compound; space group; method; remark; result; measured
SnPN3; P21; hybrid DFT (HSE06); -; "κ_lat (a axis, 300 K, HSE06 BTE) 11.79 W/(m·K); lattice thermal conductivity along the b axis at room temperature from the Boltzmann transport equation with HSE06 16.00 W/(m·K); κ_L along c at room temperature (HSE06, phonon BTE) 12.25 W/(m·K); phonon mean-free-path at a normalised accumulated thermal conductivity of 0.5 at room temperature (Peierls–Boltzmann equation, HSE06) 195.1 nm; mean phonon thermal conductivity κ_ph at room temperature for isotopically pure material (Boltzmann transport, HSE06) 14.02 W/(m·K); four-phonon scattering fraction for heat-carrying phonons at room temperature (BTE, HSE06) 7.2 %"; -
InCa₂SbN₄; Pmn2₁, no. 31; hybrid DFT (HSE06); -; "κ_lat (a axis, 300 K, HSE06 BTE) 23.41 W/(m·K); lattice thermal conductivity along the b axis at room temperature from the Boltzmann transport equation with HSE06 12.55 W/(m·K); κ_L along c at room temperature (HSE06, phonon BTE) 19.53 W/(m·K); phonon mean-free-path at a normalised accumulated thermal conductivity of 0.5 at room temperature (Peierls–Boltzmann equation, HSE06) 93.1 nm; mean phonon thermal conductivity κ_ph at room temperature for isotopically pure material (Boltzmann transport, HSE06) 18.72 W/(m·K); relative weight of four-phonon processes in the scattering of heat-conducting phonons at room temperature with the HSE06 hybrid functional 4.61 %"; -
BeK₄P₂; R-3m, no. 166; hybrid DFT (HSE06); -; "κ_lat (a axis, 300 K, HSE06 BTE) 1.32 W/(m·K); lattice thermal conductivity along the b axis at room temperature from the Boltzmann transport equation with HSE06 1.32 W/(m·K); κ_L along c at room temperature (HSE06, phonon BTE) 1.13 W/(m·K); phonon mean-free-path at a normalised accumulated thermal conductivity of 0.5 at room temperature (Peierls–Boltzmann equation, HSE06) 10.7 nm; mean phonon thermal conductivity κ_ph at room temperature for isotopically pure material (Boltzmann transport, HSE06) 1.26 W/(m·K); four-phonon scattering fraction for heat-carrying phonons at room temperature (BTE, HSE06) 13.2 %"; -
β-Ga₂Se₃; Cc, no. 9; hybrid DFT (HSE06); -; "κ_lat (a axis, 300 K, HSE06 BTE) 5.54 W/(m·K); lattice thermal conductivity along the b axis at room temperature from the Boltzmann transport equation with HSE06 4.37 W/(m·K); κ_L along c at room temperature (HSE06, phonon BTE) 6.03 W/(m·K); phonon mean-free-path at a normalised accumulated thermal conductivity of 0.5 at room temperature (Peierls–Boltzmann equation, HSE06) 85.9 nm; mean phonon thermal conductivity κ_ph at room temperature for isotopically pure material (Boltzmann transport, HSE06) 5.26 W/(m·K); four-phonon scattering fraction for heat-carrying phonons at room temperature (BTE, HSE06) 11.3 %"; "Ga2Se3 (phase not stated): thermal conductivity 0.005 W/(cm K) (298 K, lattice part); Ga2Se3 (α, F-43m): thermal conductivity 0.51 W/(m K) (300 K)"
chalcopyrite BeSiAs₂; I-42d, no. 122; hybrid DFT (HSE06); -; "κ_lat (a axis, 300 K, HSE06 BTE) 137.28 W/(m·K); lattice thermal conductivity along the b axis at room temperature from the Boltzmann transport equation with HSE06 137.28 W/(m·K); κ_L along c at room temperature (HSE06, phonon BTE) 140.45 W/(m·K); phonon mean-free-path at a normalised accumulated thermal conductivity of 0.5 at room temperature (Peierls–Boltzmann equation, HSE06) 437.2 nm; mean phonon thermal conductivity κ_ph at room temperature for isotopically pure material (Boltzmann transport, HSE06) 139.75 W/(m·K); four-phonon scattering fraction for heat-carrying phonons at room temperature (BTE, HSE06) 14.5 %"; -
Li₂MnVP₂O₈F₂; P-1, no. 2; hybrid DFT (HSE06); without scattering by spins; "κ_lat (a axis, 300 K, HSE06 BTE) 2.29 W/(m·K); lattice thermal conductivity along the b axis at room temperature from the Boltzmann transport equation with HSE06 3.49 W/(m·K); κ_L along c at room temperature (HSE06, phonon BTE) 2.69 W/(m·K); mean phonon thermal conductivity κ_ph at room temperature for isotopically pure material (Boltzmann transport, HSE06) 2.65 W/(m·K); phonon thermal conductivity in the direction of highest conductivity at room temperature from HSE06 Boltzmann transport calculations 3.57 W/(m·K)"; -
Mn5O8; C2/m; hybrid DFT (HSE06); without scattering by spins; "κ_lat (a axis, 300 K, HSE06 BTE) 10.78 W/(m·K); lattice thermal conductivity along the b axis at room temperature from the Boltzmann transport equation with HSE06 15.10 W/(m·K); κ_L along c at room temperature (HSE06, phonon BTE) 16.92 W/(m·K); mean phonon thermal conductivity κ_ph at room temperature for isotopically pure material (Boltzmann transport, HSE06) 13.87 W/(m·K); phonon thermal conductivity in the direction of highest conductivity at room temperature from HSE06 Boltzmann transport calculations 17.00 W/(m·K)"; -